At the DFT (PBEsol) level, Co in Fm-3m shows a unit cell volume (4 atoms) of 41.64 Å³ and a volume per atom of 10.41 Å³.
According to r2SCAN+rVV10, Li2PtO6H6 in P312 has a unit-cell volume (Z = 1) of 114.6 Å³.